Calculated properties

AuCN in P6mm
functional: rev-vdW-DF2
unit cell volume: 50.06 Å³
number of atoms in the cell: 3
volume per atom: 16.69 Å³

Ni3Ti in Fm-3m
functional: LDA
unit-cell volume (16 atoms): 177.7 Å³

Ba5MgSr4 in P4/mmm
functional: r2SCAN
volume of the conventional unit cell (10 atoms): 580.5 Å³

LiMnAlF6 in P312
functional: r2SCAN+U
unit-cell volume (9 atoms): 95.31 Å³